Computed values

KC6 (space group P6/mmm), (0001) surface
functional: r2SCAN
surface energy: 0.20 J m-2

(11-20)-oriented AuRbTe surface (space group P63/mmc, no. 194), 9.4 Å film
functional: PBEsol
surface energy: 0.26 J m-2

(10-10)-oriented Au6SrBa2 surface (space group P6/mmm, no. 191), 7.1 Å film
functional: HISS
remark: doubtful: it includes the strain energy of another functional's geometry
surface energy: 0.69 J m-2

(100)-oriented InNbTa surface (space group I4mm, no. 107), 8.7 Å film
functional: N12
remark: doubtful: it includes the strain energy of another functional's geometry
surface energy: 2.38 J m-2

Co7ZnB4 (space group Amm2), (102) surface
functional: r2SCAN
surface energy: 2.65 J m-2

Hf4N3 (space group C2/m), (201) surface
functional: r2SCAN
surface energy: 1.96 J m-2

(001)-oriented Cu4Au4Ge surface (space group I4/mmm, no. 139), 5.7 Å film
functional: PBEsol
surface energy: 1.20 J m-2

(10-1)-oriented Ba2GeTe2Se2 surface (space group P21/m, no. 11), top layer Ba, then Te
functional: r2SCAN+rVV10
surface energy: 0.32 J m-2